Simulation summary

## Li2ZnMnF6 [R3], temperature: 300
Boltzmann equation in r²SCAN results
average relative linewidth ⟨Γ/ω⟩ at 300 K from the r2SCAN phonon Boltzmann equation: 5.63 %
off-diagonal share of the lattice thermal conductivity at 300 K from r2SCAN Boltzmann transport: 21.94 %

## AgSn2Te3 [Immm]
Boltzmann equation in r²SCAN+rVV10 results
average relative linewidth ⟨Γ/ω⟩ at 300 K from the r2SCAN phonon Boltzmann equation: 8.30 %

## Mg3VS4 [P4/mmm], temperature: 300, grain: 20
Boltzmann equation in r²SCAN+rVV10 results
average relative linewidth ⟨Γ/ω⟩ at 300 K from the r2SCAN phonon Boltzmann equation: 1.06 %
off-diagonal share of the lattice thermal conductivity at 300 K from r2SCAN Boltzmann transport: 2.25 %

## Cs2PbSnBi2 [P2_12_12_1], temperature: 300
Boltzmann equation in r²SCAN results
average relative linewidth ⟨Γ/ω⟩ at 300 K from the r2SCAN phonon Boltzmann equation: 8.50 %

## CrBO3 [R-3c], temperature: 300
Boltzmann equation in r²SCAN results
average relative linewidth ⟨Γ/ω⟩ at 300 K from the r2SCAN phonon Boltzmann equation: 0.58 %
off-diagonal share of the lattice thermal conductivity at 300 K from r2SCAN Boltzmann transport: 0.79 %